Simulation summary

Within DFT-r2SCAN, Mg2MnO4 (space group Imma) is found to have a unit-cell volume of 286.4 Å³, a number of atoms in the cell of 28 and a volume per atom of 10.23 Å³.
Within DFT-PBE, CuGaW2O8 (space group P2) is found to have a volume of the unit cell of 133.5 Å³, a number of atoms in the cell of 12 and a volume per atom of 11.12 Å³.
Within optB88-vdW, LuPt3Ge (space group P4mm) is found to have a volume of the unit cell of 95.32 Å³, a number of formula units Z of 1 and a volume per atom of 19.06 Å³.
indium bismuthide (InBi) (space group P6<sub>3</sub>/mmc) was studied in DFT-PBEsol, where its volume of the conventional unit cell equals 120.1 Å³ and its number of atoms in the cell equals 4.